Simulation summary

Y₃AlO₆ in Cmc2₁, #36
functional: DFT (r2SCAN)
unit cell volume (Z = 4): 521.6 Å³
volume per atom: 13.04 Å³

ordered ZnS₀.₈Te₀.₂ in I4̄m2, #119
functional: SevenNet-0 (machine-learned potential)
unit cell volume: 438.8 Å³
number of atoms in the cell: 20
volume per atom: 21.94 Å³

A-type lanthanum oxide
functional: optB86b-vdW
unit cell volume (Z = 1): 81.15 Å³

ZrPt₂Se₆ in P3̄m1, #164
functional: GFN1-xTB (tight binding)
remark: doubtful: it relaxed to a cell whose proportions differ from the given one's by over 8%
unit cell volume: 182.2 Å³
number of atoms in the cell: 9

Ti₅Hg₂Al₄ in I4/mmm, #139
functional: DFT (r2SCAN)
unit cell volume: 373.3 Å³
number of formula units Z: 2

In₃Al₃P₃Sb₂As in P31m, #157
functional: DFT-PBE
unit cell volume: 321.2 Å³
number of formula units Z: 1
volume per atom: 26.77 Å³

Ta₆In₃C₄ in R3m, #160
functional: DFT (r2SCAN)
unit cell volume (hexagonal axes): 597.1 Å³
number of atoms in the cell: 39
volume per atom: 15.31 Å³

zinc-blende cobalt(II) oxide in F4̄3m, #216
functional: DFT (r2SCAN)
unit cell volume: 91.20 Å³
number of atoms in the cell: 8
volume per atom: 11.40 Å³